DFT results

r2SCAN+U predicts that melilite-type Sr₂MnSi₂O₇ has a bulk modulus of 91 GPa.
HSE06 + SOC gives SrInAlTe₄ (strontium indium aluminum telluride) (space group No. 125) a undoped conductivity over relaxation time (900 K) of 0.0030 ×10¹⁸ per Ω m s.
DFT-r2SCAN gives LaNiPtSn₂ intermetallic (space group No. 129) a reflectance (450 nm) of 38 %, a reflectance (550 nm) of 48 %, a reflectance (633 nm) of 54 % and a reflectance (650 nm) of 54 %.
r2SCAN+rVV10 gives K2Sc2SnSe6 (space group C2/m) a distance to the next valence band of 0.00 eV.